Computed values

Crystal  Symmetry  Method  Remark  Result
Li2AgGe  R-3m  r²SCAN  -  cell volume V (hexagonal axes, 48 atoms) 729.8 Å³
InAlSb2  #115  DFT-LDA  -  unit cell volume (4 atoms) 122.4 Å³
V3Pd6ZnCd2  #65  r²SCAN  doubtful: the cells may be in different spin or electronic states, so their differences needn't come from the stated change  unit cell volume 364.9 Å³; number of formula units Z 2
CsAgBr2  #129  PET-MAD-S 1.6 (machine-learned potential)  -  cell volume V (8 atoms) 286.6 Å³
Pb2HfSnO6  #123  MACE-MPA-0 (machine-learned potential)  -  volume of the unit cell 141.5 Å³; number of formula units Z 1; volume per atom 14.15 Å³
InAlN2  #187  r²SCAN  -  unit cell volume 50.46 Å³; number of atoms in the cell 4
HfZrTiSe6  P3m1  GGA-PBE  -  unit-cell volume 194.1 Å³; number of formula units Z 1
Y2Si4N7  #1  r²SCAN  -  cell volume V (78 atoms) 953.2 Å³
SrAl2SnO6  #123  MACE-MPA-0 (machine-learned potential)  -  cell volume V 108.6 Å³; number of formula units Z 1
IrPt5  #10  GGA-PBEsol  -  volume of the conventional unit cell (Z = 1) 89.22 Å³
Mo3Al5  #42  MACE-MPA-0 (machine-learned potential)  -  unit cell volume 487.4 Å³; number of formula units Z 4
HfTiZr2O8  #121  r²SCAN  -  volume of the conventional unit cell 264.3 Å³; number of atoms in the cell 24
Pa2USn  #123  r²SCAN  -  unit cell volume 97.00 Å³; number of formula units Z 1; volume per atom 24.25 Å³
Pb5SSe2Te2  R3m  GGA-PBEsol  -  unit cell volume (hexagonal axes) 891.2 Å³; number of formula units Z 3; volume per atom 29.71 Å³
NdCuMgSe3  #11  r²SCAN  -  cell volume 268.7 Å³; number of formula units Z 2
BaLaScOsSiO3  #129  r²SCAN  -  unit cell volume (Z = 2) 267.2 Å³